DFT results

* lanthanum hafnium oxide La$_2$HfO$_5$ (space group Pnma, no. 62): r2SCAN square root of the per-axis mean-square displacement (MSD) of La at 0 K 0.032 angstrom, square root of the per-axis mean-square displacement (MSD) of Hf at 0 K 0.028 angstrom, square root of the per-axis mean-square displacement (MSD) of O at 0 K 0.059 angstrom
* SrNi$_2$TeO$_6$ (space group R3, no. 146): r2SCAN+U (remark: without LO-TO splitting) top zone-centre optical mode 698 cm^-1
* gadolinium tungsten oxide Gd$_2$W$_2$O$_9$ (space group P2$_1$/c, no. 14), absolute temperature 600 K: r2SCAN lattice thermal conductivity (κ$_l$) along [100] 2.2 W/m-K, lattice thermal conductivity κ$_l$ in the b direction 1.2 W/m-K, lattice thermal conductivity κ$_l$ in the c direction 1.9 W/m-K
* TaC$_{10}$N$_2$H$_{10}$Cl$_4$ (space group C2/m, no. 12): r2SCAN+rVV10 energy above the convex hull 176 meV atom⁻¹, cohesive energy 4.92 eV per atom, ρ 2.46 g cm⁻³, ΔE$_f$ with SOC -0.344 eV per atom
* GaTa$_4$Te$_4$Se$_4$(100) surface (space group F-43m, no. 216), slab: large: r2SCAN E$_{ads}$ of H$_2$O (r2SCAN) -0.76 eV
* barium scandium bismuth oxide Ba$_4$ScBi$_3$O$_{12}$ (space group Im-3m, no. 229), bismuth-site lead ($\mathrm{Pb_{Bi}}$), site fraction 1/6: r2SCAN energy of substitution 0.07 eV
* Y$_2$CuAgSn$_2$ intermetallic (space group Pm, no. 6): r2SCAN mean net atomic charge of Y from Bader analysis 1.68 e, mean net atomic charge of Cu from Bader analysis -0.84 e, mean net atomic charge of Ag from Bader analysis -1.03 e, mean net atomic charge of Sn from Bader analysis -0.74 e
* SrNb2O6 (space group P21/c): r2SCAN heat of formation -3.13 eV per atom
* silver telluride Ag$_3$Te (space group Pm-3m, no. 221): r2SCAN density of states at the Fermi energy 0.20 per eV per atom
* BiB$_2$O$_4$(OH) (space group P3$_1$, no. 144): r2SCAN (remark: without LO-TO splitting) top zone-centre optical mode 3574 cm^-1
* lanthanum scandium antimonide LaScSb (space group P4/nmm, no. 129): r2SCAN+rVV10 volume 28.4 Å^3/atom
* platinum gold germanide Pt$_2$AuGe$_4$ (space group C2/m, no. 12): r2SCAN Pt 5d partial density of states at the Fermi level per eV per Pt atom 0.17, Au 5d partial density of states at the Fermi level per eV per Au atom 0.12, Ge 4s partial density of states at the Fermi level per eV per Ge atom 0.065, Ge 4p partial density of states at the Fermi level per eV per Ge atom 0.29
* hafnium zinc oxide Hf$_3$ZnO (space group Pm-3m, no. 221), (211) face: r2SCAN surface energy 1.47 J m⁻²
* CdGa4Sb4S (space group R3m), at 600 K: r2SCAN+rVV10 wavenumber below which vibrational modes carry 50% of the heat current 36 cm^-1, wavenumber below which vibrational modes carry 90% of the heat current 86 cm^-1
* (O$_2$)Bi$_2$F$_6$ (space group Cmce, no. 64): r2SCAN+rVV10 shear modulus 18.4 GPa, Young's modulus of elasticity 44.0 GPa, negative ratio of transverse to axial strain 0.20, ρ 6.20 g cm⁻³, B 18.4 GPa, A$_U$ 3.3
* Co$_2$Pd$_5$Ni$_5$ intermetallic (space group C2/m, no. 12): EAM (force field) volume 12.8 Å^3/atom
* RaSn2Se5 (space group Pbam), (201) surface: r2SCAN+rVV10 (remark: perhaps lowered by a distortion) surface energy 0.36 J m⁻²
* strontium vanadium zinc fluoride SrVZnF$_6$ (space group P312, no. 149): HSE06 lattice parameter a 5.415 angstrom, c 5.198 angstrom, ρ 3.999 g cm⁻³, mean nearest-neighbour distance 2.094 angstrom, minimum atomic pair distance r$_{min}$ 2.045 angstrom
* C3H12AlN (space group R3m): r2SCAN+rVV10 (remark: doubtful) electron effective mass m* 1.68 m_0
* EuCdGeS$_4$ (space group Ama2, no. 40): r2SCANh heat of formation -1.18 eV per atom
* FeCoNi$_2$ intermetallic (space group P4/mmm, no. 123): r2SCAN average energy of a set of vacancies 1.95 eV
* holmium osmium oxide Ho$_6$OsO$_{12}$ (space group R-3, no. 148): r2SCAN volume 13.2 Å^3/atom
* Y$_2$ScIn intermetallic (space group P4/mmm, no. 123): r2SCAN ρ 5.17 g cm⁻³
* silver chromium tin sulfide AgCrSnS$_3$ (space group Cmcm, no. 63): r2SCAN E(VB) − E(VB−1) in the spin channel of the valence-band maximum 0.62 eV